First-principles data

As2 Ge1 S2 Te2 (Imm2, no. 44)
functional: LDA
conventional cell volume (Z = 2): 329.1 Å³

La2 Se4 Sr1 (I-42d, no. 122)
functional: r2SCAN
unit-cell volume (Z = 4): 770.8 Å³

VZrCN (R3m)
functional: r2SCAN
cell volume V (hexagonal axes): 127.6 Å³
number of formula units Z: 3
volume per atom: 10.63 Å³

Mo5 Sc1 (Cmmm, no. 65)
functional: MACE-MPA-0 (machine-learned potential)
volume of the conventional unit cell: 196.1 Å³
number of atoms in the cell: 12

halite (NaCl)
functional: MS2
volume of the conventional unit cell (Z = 4): 174.2 Å³
volume per atom: 21.78 Å³

TlBi3O4Br2 (Amm2)
functional: r2SCAN
unit cell volume: 426.6 Å³
number of formula units Z: 2

3R-AgAlO2
functional: r2SCAN+rVV10
conventional cell volume (hexagonal axes): 130.9 Å³
number of formula units Z: 3
volume per atom: 10.91 Å³

Mg2PtZn (Fm-3m)
functional: r2SCAN+rVV10
volume of the unit cell (Z = 4): 254.6 Å³
volume per atom: 15.91 Å³

In4 Ni2 Tm5 (Pbam, no. 55)
functional: PBE
conventional cell volume (22 atoms): 499.6 Å³

S1 Se5 Zn6 (P3m1, no. 156)
functional: PET-OMat-S (machine-learned potential)
unit-cell volume: 276.7 Å³
number of atoms in the cell: 12

Fr1 Rb3 Se1 Te1 (I2_12_12_1, no. 24)
functional: r2SCAN
volume of the unit cell (24 atoms): 1210 Å³

N1 Ni1 Ta3 (Cmcm, no. 63)
functional: r2SCAN
conventional cell volume: 273.0 Å³
number of atoms in the cell: 20
volume per atom: 13.65 Å³